Calculated properties

With r2SCAN, we obtain for CsEu2Nb3O10 in P4/mmm a unit cell volume of 238.7 Å³ and a number of formula units Z of 1. Calculations on Li₃IrO₄ in P2/c, no. 13 with PBE yield a unit cell volume of 149.6 Å³, a number of atoms in the cell of 16 and a volume per atom of 9.350 Å³. Calculations on GaAl₅As₆ in Pmm2, no. 25 with PET-OMat-S+D3(BJ) (machine-learned potential) yield a unit cell volume (Z = 1) of 273.7 Å³. Calculations on Sn3NiN in Cmcm with optPBE-vdW yield a unit cell volume of 366.5 Å³ and a number of atoms in the cell of 20.